## Mn4SiO7 (P63), at 300 K
r²SCAN+U results
cubic forces at classical thermal displacements percent of harmonic: 15
four phonon percent of heat carrying phonons scattering: 7
tunnelling percent of conductivity: 12

## LaSbS (P4/nmm)
r²SCAN+rVV10 results
field gradient Vzz (La): -1.03 ×10²¹ V/m²
field gradient's asymmetry (La): 0.00
quadrupole coupling size (La): 5.11 MHz
highest NQR line (La): 1.09 MHz
field gradient Vzz (Sb): -41.9 ×10²¹ V/m²
field gradient's asymmetry (Sb): 0.00

## samarium manganese silicide (SmMnSi) (P4/nmm)
r²SCAN results
permittivity at 633 nm (ε1): 6.2
permittivity at 633 nm (ε2): 21

## V2SiO4 (Fd-3m)
r²SCAN+U results
free path beyond which half of the heat is carried at 300 K by the Boltzmann equation in r2SCAN+U: 90.2 nm
share of the heat-carrying phonons' scattering that is by four-phonon collisions at 300 K by the Boltzmann equation in r2SCAN+U: 3.7 %